First-principles data

[PBEsol] pyrite-type PbO2 (Pa-3), Ag_Pb center, substituted fraction x = 1/8 (remark: doubtful): net spin magnetic moment per cell = 0.257 μB, maximum site-projected spin moment = 0.070 μB
[r2SCAN+U] AgMnPO4 (P-1), (011) surface, ending in 2 O over 2 O and Ag2MnP2: Δz of surface O (positive away from the slab center) = -0.07 angstrom
[r2SCAN+rVV10] Sn4SbSe7 (Cm): elastic stiffness constant C46 = -2.7 GPa
[r2SCAN with HSE06 band edges] brannerite-type ZnV2O6, H_i center: donor level (+/0) above E_v = 2.44 eV, donor level (+/0) below E_c = 1.37 eV
[HSE06 with spin-orbit coupling where it matters] HgGeF6 (P4_2/m), carriers: electrons: average electron effective mass = 0.43 mₑ
[r2SCAN+rVV10] Sr3ZnAs3 (Cmce): EFG V_zz (Zn) = -0.88 ×10²¹ V/m², η_Q(Zn) = 0.53, absolute value of the nuclear quadrupole coupling constant of zinc = 2.60 MHz, maximum zinc nuclear quadrupole resonance (NQR) frequency = 0.744 MHz
[r2SCAN + SOC] Rb2Hg2SnTe4 (C2/m): SOC-induced valence-band spin splitting = 0.00 meV, valence-band spin-splitting constant = 0.00 eV Å, spin splitting Δ_CB = 0.00 meV, spin-splitting coefficient α_CB = 0.00 eV Å
[r2SCAN] Y5MgSe6 (C2/m): V/N = 23.4 Å³ per atom
[r2SCAN + SOC] NbS4 (C2/c) (remark: The undoped crystal's own electrons and holes change the coefficient by 10 μV/K or more up to 10¹⁸ per cm³ at 900 K, and the second set's often at heavier doping and lower temperature too. Those values hang on the gap, and on giving electrons and holes the same relaxation time. r2SCAN usually makes a gap too narrow): undoped Seebeck coefficient α at 600 K (scattering rate ∝ DOS) = -170 μV/K, undoped Seebeck coefficient α at 900 K (scattering rate ∝ DOS) = 114 μV/K
[r2SCAN] Mg2Pd3Cu2 (C2/m): V/N = 14.4 Å³ per atom
[r2SCAN+rVV10 with HSE06 band edges] HfO2(110) (Fm-3m) covered by BeSe(110) (F-43m): valence-band offset (BeSe minus HfO2) = 3.30 eV, conduction-band offset (BeSe minus HfO2) = 1.20 eV
[r2SCAN] Co2HfGe (Fm-3m): ε_2 at 3 eV excluding the intraband (Drude) term = 17, ε_2 at 5 eV excluding the intraband (Drude) term = 15
[r2SCAN+U+rVV10 shifted to the HSE06 gap] NH4CrF4 (P42/mbc): long-wavelength refractive index = 1.52, high-frequency relative permittivity = 2.30, refractive index at a wavelength of 589 nm = 1.53, birefringence Δn at long wavelengths = 0.019, Δn at 589 nm = 0.020, Abbe value = 69
[r2SCAN] Rh2PdZn4 (I4/mmm): Rh 4d contribution to N(E_F) in states per eV per Rh atom = 0.23, Pd 4d contribution to N(E_F) in states per eV per Pd atom = 0.040, Zn 3d contribution to N(E_F) in states per eV per Zn atom = 0.007
[r2SCAN] CrFe5Ni6 (C2/m): μ_0M = 1.28 T, spin polarisation P(E_F) = -36 %
[r2SCAN+rVV10] C18H12BrNO3 (P1): occupation n_2p per N atom = 1.9, VBM-referenced center of mass of the occupied N 2p partial DOS = -8.45 eV, occupation n_4p per Br atom = 5.0, VBM-referenced center of mass of the occupied Br 4p partial DOS = -2.81 eV